K3Ta2TcO8F (space group Cmcm) / r2SCAN / total spin moment: 0.00 μB per formula unit
gamma-TiAl / PBEsol / net moment: 0.00 μB/formula unit
Ba₆IrO₂ (space group C2/c) / r2SCAN / total magnetic moment: 0.62 μB/formula unit
LiZrRuH6 (space group F-43m) / r2SCAN / net magnetic moment per formula unit: 0.52 μB
CaMnCr4Se8 (space group F-43m) / mBEEF (remark: another spin order may be lower) / magnetic moment: 17.00 μB/formula unit
VOSe (space group Pmn2₁) / PBEsol (remark: another spin order may be lower) / magnetic moment: 1.20 μB per formula unit
KAlS₂ (space group C2/c) / PBE / net moment per formula unit: 0.00 μB
TbSn₃Bi₅ (space group Pm) / r2SCAN+rVV10 (remark: 4f moments left out) / net moment: 0.00 μB per formula unit
KCo₄BiO₇ (space group Cmc2₁) / PBE+U / net moment: 0.12 μB per formula unit
Fe2SiO3Se (space group P21/c) / r2SCAN+rVV10 / magnetic moment: 0.00 μB/formula unit
CuI (space group P3m1) / HSE06+D3 / magnetic moment: 0.00 μB/formula unit
MnSnN₂ (space group I4̄2d) / TASK (remark: not the ground state) / magnetic moment: 5.0 μB/formula unit
RbNi₂P₄ (space group I4/mmm) / PBEsol / total magnetic moment: 0.00 μB/formula unit
Nb12InSn3 (space group Pmmm) / r2SCAN / total spin moment: 2.29 μB/formula unit
TaNbO₅ (space group Cc) / r2SCAN / total spin moment per formula unit: 0.00 μB
Cr2NbO6 (space group Pbcn) / r2SCAN+U / net moment: 5.00 μB per formula unit